Simulation summary

Ag<sub>2</sub>Pb<sub>5</sub>Cl<sub>12</sub> in C2/m | r2SCAN+rVV10 | mean Bader effective charge Q<sub>B</sub> of Ag: 0.62 e | mean Bader effective charge Q<sub>B</sub> of Pb: 1.36 e | mean Bader effective charge Q<sub>B</sub> of Cl: -0.67 e
Ni<sub>2</sub>PdPt<sub>3</sub> in P4/mmm | r²SCAN | mean Bader effective charge Q<sub>B</sub> of Ni: 0.47 e | mean Bader effective charge Q<sub>B</sub> of Pd: 0.09 e | mean Bader effective charge Q<sub>B</sub> of Pt: -0.35 e
HgTcO<sub>4</sub>F in C2/m | r2SCAN+rVV10 | mean Bader effective charge Q<sub>B</sub> of Hg: 1.33 e | mean Bader effective charge Q<sub>B</sub> of Tc: 2.63 e | mean Bader effective charge Q<sub>B</sub> of O: -0.83 e | mean Bader effective charge Q<sub>B</sub> of F: -0.65 e
Pd<sub>2</sub>Cu<sub>5</sub>Ag in I4/mmm | r²SCAN | mean Bader effective charge Q<sub>B</sub> of Pd: -0.36 e | mean Bader effective charge Q<sub>B</sub> of Cu: 0.15 e | mean Bader effective charge Q<sub>B</sub> of Ag: -0.04 e